DFT results

formula & symmetry & system & theory & remark & result & experiment \\
\hline
amorphous 31.2In$_{2}$O$_{3}$·31.2Ga$_{2}$O$_{3}$·37.5ZnO & - & - & r2SCAN+rVV10 & a learned potential made the glass & density 5.99 g/cm³ & - \\
Lu$_{6}$Ge$_{4}$O$_{17}$ & No. 13 & - & r²SCAN & - & density 7.31 g/cm³; energy above competing phases 14 meV/atom; cohesive energy 6.34 eV/atom & - \\
Al$_{2}$CaO$_{4}$ & No. 227 & - & r²SCAN & - & density 3.49 g/cm³; energy above competing phases 148 meV/atom; cohesive energy 6.13 eV/atom & Al2CaO4 (orthorhombic): density = 2.98 g/cm³ (single crystal) \\
Ta$_{3}$RuS$_{8}$ & No. 44 & - & r2SCAN+rVV10 & - & density 6.59 g/cm³ & - \\
antiperovskite AlGd$_{3}$C & - & - & GGA-PBEsol & - & density 7.331 g/cm³; mean distance to the nearest neighbour 2.638 Å; lattice constant a 4.873 Å; mean distance from the Gd site to its 2 nearest neighbours 2.436 Å & - \\
Cs2HfI6 & Fm-3m & - & r2SCAN+rVV10 & - & density 5.16 g/cm³; energy above competing phases -69 meV/atom; cohesive energy 3.34 eV/atom & - \\
W$_{53}$Pt$_{24}$Ni$_{5}$Si$_{18}$ amorphous alloy (at.%) & - & - & r²SCAN & a learned potential made the glass & density 16.567 g/cm³; mean coordination 11.953; mean bond length 2.763 Å; formation energy 0.004 eV/atom & - \\
GdCr2SbO6 & Pc & - & r²SCAN & - & density 6.98 g/cm³; energy above competing phases 104 meV/atom; cohesive energy 5.51 eV/atom & - \\
Ga$_{2}$Cu$_{3}$Sr & No. 63 & - & r²SCAN & - & density 6.60 g/cm³; energy above competing phases 42 meV/atom; cohesive energy 3.45 eV/atom; states at Fermi level 0.42 per eV per atom & - \\
Ta4Ni3S16 & C2/m & - & r2SCAN+rVV10 & - & density 5.46 g/cm³ & - \\
MgCoTi(PO4)3 & R3c & - & r2SCAN+U & - & density 3.22 g/cm³; energy above competing phases 25 meV/atom & - \\
BaSrBiInO6 & Pc & - & r²SCAN & - & density 7.27 g/cm³; energy above competing phases 9 meV/atom; cohesive energy 4.67 eV/atom & - \\
Ga$_{3}$Co$_{2}$Li & No. 164 & - & r²SCAN & - & density 7.71 g/cm³; energy above competing phases 58 meV/atom; cohesive energy 3.45 eV/atom; states at Fermi level 0.49 per eV per atom & - \\
Al$_{2}$PtIr & No. 225 & (1,1) superlattice & r²SCAN & - & density 13.13 g/cm³; mean distance to the nearest neighbour 2.627 Å; lattice constant a 6.066 Å; mean distance from Ir to its 8 nearest neighbours 2.627 Å; mean distance from Pt to its 8 nearest neighbours 2.627 Å & - \\
Bi4Te2S & R-3m & - & optB86b-vdW & - & density 8.20 g/cm³; energy above competing phases 7 meV/atom; states at Fermi level 0.03 per eV per atom & density = 8.44 g/cm³ (joséite-B) \\
Cu3AlP2 & P3m1 & no spin & r2SCAN+rVV10 & - & density 5.02 g/cm³; cohesive energy 4.15 eV/atom; states at Fermi level 0.242 per eV per atom & - \\
SnCu$_{3}$O$_{5}$ & No. 19 & - & r2SCAN+U & - & density 6.53 g/cm³; energy above competing phases 77 meV/atom & - \\
a-Ge$_{9}$Te$_{53}$S$_{38}$ (at.%) & - & - & r2SCAN+rVV10 & a learned potential made the glass & density 4.535 g/cm³; Young's modulus 17.763 GPa; mean coordination 2.304; mean bond length 2.520 Å; formation energy 0.021 eV/atom & - \\
SrSeO$_{3}$ & No. 62 & - & r2SCAN+rVV10 & - & density 4.68 g/cm³; energy above competing phases 39 meV/atom; cohesive energy 4.71 eV/atom & - \\
Ir$_{2}$CoTi$_{3}$Si$_{3}$ & No. 156 & - & r²SCAN & - & density 7.721 g/cm³; mean distance to the nearest neighbour 2.449 Å; lattice constant a 4.077 Å; lattice constant c 10.03 Å; mean distance from the Ir site to its first shell of neighbours 2.485 Å & - \\
Sc$_{4}$Ca$_{6}$Li$_{2}$O$_{11}$ & No. 164 & - & r²SCAN & - & density 3.45 g/cm³; energy above competing phases 119 meV/atom; cohesive energy 5.71 eV/atom; states at Fermi level 0.23 per eV per atom & - \\
amorphous N40Si36W24 & - & - & r²SCAN & a learned potential made the glass; the alloy has partly unmixed & density 7.63 g/cm³ & - \\
Zr$_{3}$Ba$_{4}$O$_{8}$Se$_{2}$ & No. 139 & - & r²SCAN & - & density 6.03 g/cm³; energy above competing phases 86 meV/atom; cohesive energy 6.37 eV/atom & - \\
a-As$_{38}$S$_{62}$ (at.%) & - & - & a learned potential & - & density 2.934 g/cm³; number density 36.548 atoms/nm³; mean coordination 2.380 & - \\